Computed values

At the DFT-r2SCAN level, TaAsSeS [R-3m] shows a mass per unit volume of 6.50 g/cc, an energy of cohesion of 4.87 eV atom⁻¹ and a DOS(EF) of 0.398 per eV per atom. At the DFT-r2SCAN level, Ru2Be2Si [No. 139] shows a mass per unit volume of 7.32 g/cc, an energy of cohesion of 5.18 eV atom⁻¹ and a DOS(EF) of 0.77 per eV per atom.